{"compound": "CsRbCu2Se2", "space_group": "Amm2", "method": "the Bethe-Salpeter equation (on r2SCAN's bands)", "binding energy of the lowest singlet exciton by the Bethe-Salpeter equation [eV]": 0.598, "height of the first bright exciton above the lowest singlet [meV]": 0.000, "separation of the lowest singlet from the first that isn't dark [meV]": 0.000, "total oscillator strength of the first bright exciton [per nm³]": 2.38, "best-polarised oscillator strength of the first bright exciton [per nm³]": 7.1, "height of the lowest singlet exciton above the lowest triplet [meV]": 83.2}